Al4AuNa3Si8O24 (space group P2) | r2SCAN | unit cell volume (40 atoms): 408.4 Å³
Ni6Co3Cu5 (space group Cm) | r2SCAN | unit cell volume: 305.5 Å³ | number of formula units Z: 2
Ga3AsBi2 (space group P4/mmm) | HSE06 | unit cell volume: 139.7 Å³ | number of formula units Z: 1 | volume per atom: 23.29 Å³
Zr2LaNaO6 (space group I-42m) | SevenNet-l3i5+D3(BJ) (machine-learned potential) | unit cell volume: 274.5 Å³ | number of atoms in the cell: 20 | volume per atom: 13.73 Å³